{"formula": "ReNiBiO6", "sg": "P21", "xc": "DFT-r2SCAN", "magnetic moment [μB per formula unit]": 0.00}
{"formula": "SbPO3F2", "sg": "P1", "xc": "r2SCAN+D4", "magnetic moment [μB per formula unit]": 0.00}
{"formula": "CuGd2O4", "sg": "I4/mmm", "xc": "B3LYP", "remark": "in its own antiferromagnetic order", "magnetic moment [μB per formula unit]": 0.00}
{"formula": "Pt5Pd4Fe2Mn", "sg": "Pmm2", "xc": "WC", "remark": "another spin order may be lower", "magnetic moment [μB per formula unit]": 12.96}
{"formula": "InCuTb", "sg": "P-62m", "xc": "DFT-r2SCAN", "remark": "doubtful: the run may have ended in a false, metastable or unconverged electronic or spin state; another spin order may be lower", "magnetic moment [μB per formula unit]": 6.27}
{"formula": "Zn2Li3NaI8", "sg": "P21/m", "xc": "r2SCAN+rVV10", "magnetic moment [μB per formula unit]": 0.00}
{"formula": "MoNbSe4", "sg": "Pm", "xc": "rev-vdW-DF2", "magnetic moment [μB per formula unit]": 0.00}
{"formula": "VWO4", "sg": "Cmmm", "xc": "DFT-PBE", "magnetic moment [μB per formula unit]": 2.14}
{"formula": "In2Au", "sg": "P63/mmc", "xc": "DFT-PBE", "magnetic moment [μB per formula unit]": 0.00}
{"formula": "In4Mg3Te9", "sg": "C2", "xc": "r2SCAN+rVV10", "magnetic moment [μB per formula unit]": 0.00}
{"formula": "SnOs2Si3", "sg": "C2221", "xc": "DFT-r2SCAN", "magnetic moment [μB per formula unit]": 0.00}
{"formula": "MnPdSrGe2", "sg": "I-4m2", "xc": "DFT (LDA)", "remark": "other calculations of this phase find no net moment", "magnetic moment [μB per formula unit]": 2.39}
{"formula": "UPaCs2O6", "sg": "Fm-3m", "xc": "DFT-r2SCAN", "remark": "the magnetic order is undecided", "magnetic moment [μB per formula unit]": 1.0}
{"formula": "Ga2Os3Hf2", "sg": "I4/mmm", "xc": "DFT-r2SCAN", "magnetic moment [μB per formula unit]": 0.00}
{"formula": "Rb3ScNb2O8", "sg": "P-3m1", "xc": "DFT-r2SCAN", "magnetic moment [μB per formula unit]": 0.00}
{"formula": "TiNiGa", "sg": "P63/mmc", "xc": "DFT-r2SCAN", "remark": "the magnetic order is undecided", "magnetic moment [μB per formula unit]": 0.56}
{"formula": "MnKCs2F6", "sg": "Fm-3m", "xc": "r2SCAN+D3", "magnetic moment [μB per formula unit]": 4.0}
{"formula": "PbCs2GeCl6", "sg": "Pc", "xc": "DFT-r2SCAN", "magnetic moment [μB per formula unit]": 0.00}
{"formula": "CaNbSe2", "sg": "P-1", "xc": "r2SCAN+rVV10", "magnetic moment [μB per formula unit]": 0.00}
{"formula": "Mo2WIn3O12", "sg": "C2/m", "xc": "DFT (LDA)", "remark": "another spin order may be lower", "magnetic moment [μB per formula unit]": 1.93}
{"formula": "MgCuP2O7", "sg": "C2", "xc": "DFT-r2SCAN", "magnetic moment [μB per formula unit]": 0.00}
{"formula": "Pt6RhGe", "sg": "Cmcm", "xc": "DFT-r2SCAN", "magnetic moment [μB per formula unit]": 0.00}
{"formula": "AlCuO3", "sg": "Fddd", "xc": "r2SCAN+U", "magnetic moment [μB per formula unit]": 0.00}
{"formula": "Nb2N", "sg": "I41/amd", "xc": "DFT-r2SCAN", "magnetic moment [μB per formula unit]": 0.00}